crystal  symmetry  system  method  remark  result
monoclinic As2B4C4Ca3Fe2  C2, no. 5  double counting: fixed, bands: pbesol, kelvin: 600  PBEsol+DMFT at 600 K with a fixed double counting  -  magnetic-ion share of the DMFT DOS at the gap edge where that share is smaller (0 if gapless or if a wide band sets the gap) 0.00 %
orthorhombic Ag-Zn-Ga compound Ag7Zn2Ga2  Imm2, no. 44  -  r²SCAN  -  per-atom electron population of the occupied Ga(4p) states 2.9; occupied Ga 4p band centre relative to EF -3.32 eV
rhombohedral strontium iridium oxide Sr2Ir3O8  R-3m, no. 166  (0001) facet  r²SCAN  -  WF 1.85 eV
cubic Sc-Au-In compound ScAu2In  Fm-3m, no. 225  -  r²SCAN  -  calculated VBM–CBM gap 0.00 eV
fcc Ag(111) deposited on paraelectric BaAl2O4(0001)  -  -  r2SCAN+rVV10 with HSE06 band edges  this method failed a lab check: a barrier's change between two metals on one substrate  electron barrier height 2.35 eV; hole barrier height 3.29 eV
Li4TaNb3O12  R3  (11-20) surface, ending in half a plane of O over half a plane of O and 2 O, from the bulk band edges  r²SCAN  -  surface ionization potential (IP) 8.46 eV
non-crystalline SnO2–GeO2–In2O3 (75.4 mol% SnO2, 19.9 mol% GeO2, 4.7 mol% In2O3)  -  -  r2SCAN with HSE06's shift  a learned potential made the glass  refractive index (633 nm) 2.033
RbLiSnCl6  P312  +1.6% biaxial strain in the (0001) plane, other dimensions held  DD-r2SCANH  -  calculated VBM–CBM gap 6.74 eV